* TaPd<sub>3</sub>/4H-SiC(0001) Schottky junction: r²SCAN interface energy E<sub>int</sub> 1.19 J m-2
* Be/SiGe(001) Schottky junction: r²SCAN interface energy E<sub>int</sub> 1.61 J m-2
* RhGe/SiGe(110) Schottky junction: r²SCAN interface energy E<sub>int</sub> 0.801 J m-2
* NiAs/6H-SiC(0001) Schottky junction: r²SCAN interface energy E<sub>int</sub> 1.31 J m-2
* Ag/GaN(10-10) Schottky junction: r²SCAN interface energy E<sub>int</sub> 1.81 J m-2
* CoGa/InGaAs<sub>2</sub>(110) Schottky junction: r²SCAN interface energy E<sub>int</sub> 1.00 J m-2
* Zr<sub>2</sub>Si/Si(001) Schottky junction, with Te segregation: r²SCAN interface energy E<sub>int</sub> 0.62 J m-2
* In/CdS(10-10) Schottky junction: r²SCAN interface energy E<sub>int</sub> -0.11 J m-2
* Y<sub>5</sub>Si<sub>3</sub>/Si(111) Schottky junction, with Se segregation: r²SCAN interface energy E<sub>int</sub> -0.51 J m-2
* Cu<sub>2</sub>Sb/AlN(0001) Schottky junction: r²SCAN interface energy E<sub>int</sub> 1.85 J m-2
* TiRu/3C-SiC(110) Schottky junction: r²SCAN interface energy E<sub>int</sub> 1.59 J m-2
* NbS/GaAs(001) Schottky junction: r²SCAN interface energy E<sub>int</sub> 0.28 J m-2